Simulation summary

formula	space group	theory	result
KBiO2	#166	DFT (PBE)	volume of the conventional unit cell (hexagonal axes, Z = 3) 216.2 Å³; volume per atom 18.01 Å³
CsKAgSb	#40	GAM	unit-cell volume (Z = 4) 686.5 Å³
Cu2AuAsTe4	#121	r²SCAN+rVV10	volume of the unit cell 436.2 Å³; number of formula units Z 2
NaLiVF6	#149	DFT (PBEsol)	conventional cell volume 102.1 Å³; number of formula units Z 1; volume per atom 11.34 Å³